Simulation summary

Q: What does r²SCANh give for KV2O4 (space group Pmmn, No. 59)?
A: The total magnetic moment per formula unit is 3.00 μB.

Task: estimate the rVV10 result for MnFe7 (space group Fm-3m, No. 225).
Answer: total magnetic moment per formula unit 20.43 μB

Task: estimate the r²SCAN+U+rVV10 result for FeTaO4 (space group P21/c).
Answer: total magnetic moment per formula unit 0.00 μB

Task: estimate the DFT (r2SCAN) result for CdMnOS (space group P4/nmm, No. 129) (remark: not the ground state).
Answer: total magnetic moment per formula unit 4.61 μB

Task: estimate the DFT (r2SCAN) result for TaNi4Be (space group I4/mmm).
Answer: total magnetic moment per formula unit 0.00 μB

Q: What does r²SCANh give for monoclinic samarium(III) oxide (remark: 4f moments left out)?
A: The total magnetic moment per formula unit is 0.00 μB.

Task: estimate the r²SCAN+rVV10 result for CoTiO3 (space group R-3).
Answer: total magnetic moment per formula unit 0.00 μB

Task: estimate the r²SCAN+rVV10 result for Rb2CdOF2 (space group Immm, No. 71).
Answer: total magnetic moment per formula unit 0.00 μB

Task: estimate the HSEsol result for alpha-quartz germanium oxide (space group P3121, No. 152).
Answer: total magnetic moment per formula unit 0.00 μB

Task: estimate the r²SCAN+rVV10 result for Ag2CdGeSe4 (space group Pc, No. 7).
Answer: total magnetic moment per formula unit 0.00 μB

Task: estimate the r²SCAN+rVV10 result for Sb2Te2S (space group R-3m, No. 166).
Answer: total magnetic moment per formula unit 0.00 μB

Q: What does r²SCAN+rVV10 give for Nd3AlSe6 (space group Cmc21, No. 36) (remark: 4f moments left out)?
A: The total magnetic moment per formula unit is 0.00 μB.

Task: estimate the DFT (r2SCAN) result for Cu7Sn2S8 (space group F-43m, No. 216).
Answer: total magnetic moment per formula unit 0.00 μB

Q: What does hybrid DFT (HSE06) give for Bi2Si2O7 (space group C2/m, No. 12)?
A: The total magnetic moment per formula unit is 0.00 μB.

Q: What does DFT (r2SCAN) give for LaN2 (space group C2/c, No. 15)?
A: The total magnetic moment per formula unit is 0.00 μB.

Q: What does r²SCAN+D4 give for mercuric selenide (space group P-3m1, No. 164)?
A: The total magnetic moment per formula unit is 0.00 μB.